Simulation summary

Compound, Symmetry, Method, Result, experiment
cesium cadmium chloride Cs3CdCl5, "I4/mcm, tetragonal", r2SCAN+rVV10, shear elastic modulus 8.5 GPa; Young's modulus (Y) 21.6 GPa; Poisson ratio 0.27; density ρ 3.69 g/cm³; bulk modulus 15.6 GPa; universal elastic anisotropy index 0.59, -
PdCr2Se4, Fd-3m, r²SCAN, shear elastic modulus 13.0 GPa; Young's modulus (Y) 37.0 GPa; Poisson ratio 0.42; density ρ 6.03 g/cm³; bulk modulus 81.1 GPa; universal elastic anisotropy index 4.1, -
cesium niobium chloride CsNb4Cl11, "Pmma, orthorhombic", r²SCAN, shear elastic modulus 13.3 GPa; Young's modulus (Y) 33.2 GPa; Poisson ratio 0.25; density ρ 3.79 g/cm³; bulk modulus 16.4 GPa; universal elastic anisotropy index 4.6, -
Cu4Au3, Immm, r²SCAN, shear elastic modulus 39.0 GPa; Young's modulus (Y) 108 GPa; Poisson ratio 0.39; density ρ 14.2 g/cm³; bulk modulus 158 GPa; universal elastic anisotropy index 2.1, -
intermetallic Mg4HfPd5, "P4/mmm, tetragonal", r²SCAN, shear elastic modulus 26.1 GPa; Young's modulus (Y) 71.2 GPa; Poisson ratio 0.37; density ρ 8.21 g/cm³; bulk modulus 77.7 GPa; universal elastic anisotropy index 8.2, -
intermetallic TiV2Rh, "F-43m, cubic", r²SCAN, shear elastic modulus 76.9 GPa; Young's modulus (Y) 199 GPa; Poisson ratio 0.30; density ρ 7.41 g/cm³; bulk modulus 164 GPa; universal elastic anisotropy index 0.23, -
intermetallic Ba2SrCaAu, "P4/mmm, tetragonal", r²SCAN, shear elastic modulus 9.3 GPa; Young's modulus (Y) 23.8 GPa; Poisson ratio 0.28; density ρ 3.99 g/cm³; bulk modulus 18.1 GPa; universal elastic anisotropy index 0.27, -
Fe2O3, P1, r2SCAN+U, shear elastic modulus 84 GPa; Young's modulus (Y) 218 GPa, "Fe2O3 (hematite, R-3c): shear modulus 94 GPa, Young's modulus 275 GPa"
rubidium mercury bromide Rb2Hg3Br8, "Cm, monoclinic", r2SCAN+rVV10, shear elastic modulus 4 GPa; Young's modulus (Y) 12 GPa, -
intermetallic Ba2Zn3Ga, "Cm, monoclinic", r²SCAN, shear elastic modulus 15.2 GPa; Young's modulus (Y) 39.0 GPa; Poisson ratio 0.28; density ρ 5.31 g/cm³; bulk modulus 28.8 GPa, -
CsCOF3, "P2_1/c, monoclinic", r²SCAN, shear elastic modulus 4.5 GPa; Young's modulus (Y) 12.4 GPa; Poisson ratio 0.37; density ρ 3.32 g/cm³; bulk modulus 15.2 GPa; universal elastic anisotropy index 1.5, -
calcium aluminum selenide Ca2Al2Se5, "P-3m1, trigonal", r2SCAN+rVV10, shear elastic modulus 19.9 GPa; Young's modulus (Y) 50.6 GPa; Poisson ratio 0.27; density ρ 3.79 g/cm³; bulk modulus 35.7 GPa; universal elastic anisotropy index 0.60, -